DFT results

r2SCAN+rVV10 run on CsRb₂HfBr₈ in P2/m, monoclinic finished: daylight through a 10 nm film = 98 %, width of hyperbolic range = 1.46 eV, mean interband ε2 from 800 to 2500 nm = 0.00
r2SCAN, at 300 K with vibrations run on antiperovskite Lu3AlC in Pm-3m finished: volume at 300 K with vibrations by r2SCAN = 21.16 Å³ per atom
r²SCAN run on Ba(N₃)Cl in P2₁/m, monoclinic, temp. 300 K finished: frequency below which heat is carried (50%) = 46 cm-1
r2SCAN+rVV10 run on Ba₆RhPd in C2/m, monoclinic finished: elastic constant (C44) = 6.1 GPa, elastic constant (C55) = 11.4 GPa, elastic constant (C66) = 6.8 GPa, elastic constant (C15) = -1.9 GPa, elastic constant (C25) = 0.0 GPa, elastic constant (C35) = -0.6 GPa
r2SCAN+rVV10 run on CaMgBi₂ in P4/nmm, tetragonal (remark: metallic, and in good metals electrons carry most of the heat) finished: bulk over shear modulus = 1.55, longitudinal sound speed = 3.19 km/s, transverse sound speed = 1.88 km/s, mean sound speed = 2.08 km/s, Debye temperature = 201 K, minimum lattice thermal conductivity = 0.41 W/(m K)
r²SCAN run on Pd3AgB in Pm-3m finished: states at the Fermi level = 0.089 per eV per atom
r²SCAN run on ilmenite potassium metaantimonate, Mössbauer hyperfine parameters of 121Sb finished: isomer shift against InSb (Sb) = 7.73 mm/s, quadrupole coupling (Sb) = -0.91 mm/s, field gradient Vzz (Sb) = 2.07 ×10²¹ V/m², field gradient's asymmetry (Sb) = 0.00
r²SCAN run on RhCuAl₂ (110) in Fm3̄m, cubic finished: surface energy = 1.5 J/m²
r2SCAN+rVV10 run on YSe₅ (041) in Cmcm, orthorhombic finished: work function = 5.8 eV
r²SCAN run on TiTaSbO₆ in C2, monoclinic finished: energy of formation = -2.7 eV per atom
r2SCANh run on yttrium hexaboride in Pm3̄m, cubic finished: energy of formation = -0.5 eV per atom
GGA-PBEsol run on MgZn₄Se₄Te in Cm, monoclinic finished: energy of formation = -0.7 eV per atom
r²SCAN run on BaSrMgTaO6 in F-43m (remark: metallic, and in good metals electrons carry most of the heat) finished: bulk over shear modulus = 1.84, longitudinal sound speed = 5.90 km/s, transverse sound speed = 3.31 km/s, mean sound speed = 3.68 km/s, Debye temperature = 462 K, minimum lattice thermal conductivity = 1.2 W/(m K)
r2SCAN+rVV10 run on C₁₄H₂₆AuF₆N₁₀Ni₂O₄P in P1̄, triclinic finished: elastic constant (C24) = 0.7 GPa, elastic constant (C25) = 0.0 GPa, elastic constant (C26) = 2.0 GPa, elastic constant (C34) = -2.8 GPa, elastic constant (C35) = -2.2 GPa, elastic constant (C36) = 0.9 GPa
GGA-PBEsol run on TaAgCu₂ in I4/mmm, tetragonal, using the TaRuCu₂ cell parameters finished: resistivity times mean free path, ρλ (in the basal plane) = 8.176 10⁻¹⁶ Ω m², resistivity times mean free path, ρλ (along c) = 14.61 10⁻¹⁶ Ω m²
r2SCAN+rVV10 run on OsBr₆Cl₂ in P2₁/c, monoclinic finished: electron mass within layers = 1.5 m_e, electron density of states mass = 3.5 m_e, effective density of conduction states at 300 K = 1.7e+20 per cm³, distance to the next conduction band of its spin = 0.10 eV, hole mass = 2.7 m_e, hole mass within layers = 1.8 m_e